* YMgFe2 (Pmma): DFT (r2SCAN) (remark: the magnetic order is undecided) largest atomic magnetic moment 2.88 μ_B, magnetization 0.71 T, magnitude of the spin polarization at the Fermi level 25 %, energy by which FM order is favored over the best competing order 0.0 meV per magnetic atom
* CrF$_{6}$Mg (R$\bar{3}$): r2SCAN+U largest atomic magnetic moment 1.64 μ_B, magnetization 0.24 T, energy by which FM order is favored over the best competing order 1 meV per magnetic atom
* spessartine (Al$_{2}$Mn$_{3}$O$_{12}$Si$_{3}$): r2SCAN+U (remark: the magnetic order is undecided) largest atomic magnetic moment 4.36 μ_B, magnetization 0.00 T, energy by which FM order is favored over the best competing order -3 meV per magnetic atom
* Co$_{3}$Ge$_{2}$Mn (P$\bar{3}$m1): DFT (r2SCAN) largest atomic magnetic moment 3.29 μ_B, magnetization 1.01 T, magnitude of the spin polarization at the Fermi level 57 %, energy by which FM order is favored over the best competing order 57 meV per magnetic atom
* In$_{3}$N$_{2}$Sr$_{2}$ (Pmmn): DFT (r2SCAN) largest atomic magnetic moment 0.27 μ_B, magnetization 0.00 T, magnitude of the spin polarization at the Fermi level 0.00 %
* GdHfMgO$_{6}$Rb$_{3}$ (P$\bar{6}$c2): r2SCANh (remark: the magnetic order is undecided) largest atomic magnetic moment 6.88 μ_B, magnetization 0.44 T, energy by which FM order is favored over the best competing order 0.0 meV per magnetic atom
* Na$_{3}$O$_{4}$Ru (P2/c): DFT (r2SCAN) largest atomic magnetic moment 1.45 μ_B, magnetization 0.00 T, energy by which FM order is favored over the best competing order -64 meV per magnetic atom
* BaLaSb (P4/nmm): r2SCAN+rVV10 (remark: the magnetic order is undecided) largest atomic magnetic moment 0.61 μ_B, magnetization 0.15 T, magnitude of the spin polarization at the Fermi level 17 %, energy by which FM order is favored over the best competing order 2.3 meV per magnetic atom
* FePd$_{2}$Ru (I4/mmm): DFT (r2SCAN) largest atomic magnetic moment 3.39 μ_B, magnetization 1.21 T, magnitude of the spin polarization at the Fermi level 59 %, energy by which FM order is favored over the best competing order 42 meV per magnetic atom
* Cu$_{3}$FeGaO$_{9}$Rh$_{3}$ (P3m1): r2SCAN+U+rVV10 largest atomic magnetic moment 4.02 μ_B, energy by which FM order is favored over the best competing order -8 meV per magnetic atom
* Cr$_{3}$NiO$_{6}$ (P$\bar{1}$): r2SCAN+U largest atomic magnetic moment 2.40 μ_B, magnetization 0.00 T, energy by which FM order is favored over the best competing order -11 meV per magnetic atom
* Nd2ScGe2 (P4/mbm): DFT (r2SCAN) (remark: 4f moments left out) largest atomic magnetic moment 0.18 μ_B, magnetization 0.05 T, magnitude of the spin polarization at the Fermi level 8 %, energy by which FM order is favored over the best competing order 9 meV per magnetic atom